r2SCAN gives BaInSn4 in Immm, No. 71 a Ba 5d contribution to N(E_F) in states per eV per Ba atom of 0.39, an In 5s contribution to N(E_F) in states per eV per In atom of 0.081, an In 5p contribution to N(E_F) in states per eV per In atom of 0.24, a Sn 5s contribution to N(E_F) in states per eV per Sn atom of 0.052 and a Sn 5p contribution to N(E_F) in states per eV per Sn atom of 0.27.
r2SCAN+U gives AmCrEuO6Sn in F-43m, No. 216 a Sn 5p contribution to N(E_F) in states per eV per Sn atom of 0.00 and an O 2p contribution to N(E_F) in states per eV per O atom of 0.080.
r2SCAN+rVV10 gives SbSe3Ti in Pnma, No. 62 a Ti 3d contribution to N(E_F) in states per eV per Ti atom of 0.45, a Sb 5s contribution to N(E_F) in states per eV per Sb atom of 0.002, a Sb 5p contribution to N(E_F) in states per eV per Sb atom of 0.041 and a Se 4p contribution to N(E_F) in states per eV per Se atom of 0.022.
r2SCAN predicts that PdSn2 in I41/acd has a Pd 4d contribution to N(E_F) in states per eV per Pd atom of 0.19, a Sn 5s contribution to N(E_F) in states per eV per Sn atom of 0.11 and a Sn 5p contribution to N(E_F) in states per eV per Sn atom of 0.28.